rhombohedral Ti₂V₃Cr [R-3m] by r2SCAN meta-GGA => unit cell volume (hexagonal axes, 18 atoms) 264.8 Å³, volume per atom 14.71 Å³
orthorhombic ordered Cd₀.₅Zn₀.₅GeO₂ [Cmmm] by DFT-LDA => unit cell volume (16 atoms) 188.1 Å³
orthorhombic Mg₅NiPd₆ [Immm] by r2SCAN meta-GGA => unit cell volume (24 atoms) 361.9 Å³, volume per atom 15.08 Å³
CuRh(SO4)2 [C2/m] by HSE06 hybrid DFT => unit cell volume 316.6 Å³, number of formula units Z 2